Calculated properties

| Formula | Method | Valence band offset ΔE_v (positive if lower in LiRhO2) [eV] | Conduction band offset ΔE_c (positive if lower in LiRhO2) [eV] |
|---|---|---|---|
| CdSiAs2 (101) on a LiRhO2 (10-14) substrate | r²SCAN+rVV10 with HSE06 band edges | 0.75 | -1.18 |